Computed values

Task: estimate the r2SCAN+rVV10 result for Ba2Ge2Bi in Cmmm.
Answer: volume of the conventional unit cell (Z = 2) 315.8 Å³ and volume per atom 31.58 Å³